Calculated properties

With DFT (r2SCAN), we obtain for Ti2Mn4Al3C3 in No. 15 a volume of the unit cell of 571.7 Å³ and a number of formula units Z of 4.
With hybrid DFT (HSE06), we obtain for RhNi3Al4 in No. 229 a volume of the unit cell (16 atoms) of 195.0 Å³.